hybrid DFT (HSE06) gives free carriers (electrons) in alpha-Bi₂Mo₃O₁₂ a Seebeck coefficient at 900 K (doping 1e+18 per cm³) of -751 μV/K, a Seebeck coefficient at 900 K (doping 1e+19 per cm³) of -553 μV/K, a Seebeck coefficient at 900 K (doping 1e+20 per cm³) of -354 μV/K and a Seebeck coefficient at 900 K (doping 1e+21 per cm³) of -158 μV/K.
DFT (r2SCAN) predicts that tetragonal CaPd₂Si₂ in I4/mmm has a states at the Fermi level of 0.51 per eV per atom.
DFT (PBEsol) predicts that CaHfIrAl in F-43m has a lowest optical phonon at the zone centre (negative if imaginary) of 128.4 cm⁻¹, a mean electronic relative permittivity of 21.14, an onset of strong absorption (10 per μm) of 1.645 eV, a reflectance at 589 nm of 63.82 %, a refractive index at 589 nm of 5.632 and an extinction coefficient at 589 nm of 4.276.
DFT (r2SCAN) predicts that orthorhombic Mn₄ZnGa₃ in Pmmm has a largest spin moment within a sphere of 3.58 μB.
DFT (r2SCAN) gives MgPtAu2O4 in P2/m a shear modulus of 48.5 GPa, a Young's modulus of 132 GPa, a Poisson ratio of 0.36, a density of 11 g/cm³, a hydrostatic bulk modulus of 143 GPa and a universal anisotropy index of 1.5.
DFT (r2SCAN) gives hexagonal Fe₃GaIr₂O₉ in P6₃/mcm (remark: the magnetic order is undecided) a largest atomic moment of 3.62 μB, a magnetisation of 0.36 T and a lead of parallel spins over the best other order of -309 meV per magnetic atom.
r2SCAN+U predicts that TbCu3Fe4O12 in Im-3 (remark: without LO-TO splitting) has a highest zone-center phonon frequency of 608 cm⁻¹.
DFT (r2SCAN) gives monoclinic PbIr₄S₈ in C2 a field gradient Vzz (Pb) of 12.4 ×10²¹ V/m² and a field gradient's asymmetry (Pb) of 0.87.